When Pt₄Mo in I4/m, #87 ((001) in-plane biaxial strain of -1.2%) is calculated with PBEsol+DMFT, the maximum PM-phase persistent d-shell moment is 0.116 μB, the largest unscreened (instantaneous) d-shell local moment is 1.798 μB and the quasiparticle mass enhancement factor m*/mb is 1.039.
When PtRh₅Fe₂ in I4/mmm, #139 ((001) in-plane biaxial strain of +3%) is calculated with PBEsol+DMFT, the maximum PM-phase persistent d-shell moment is 2.724 μB and the largest unscreened (instantaneous) d-shell local moment is 2.938 μB.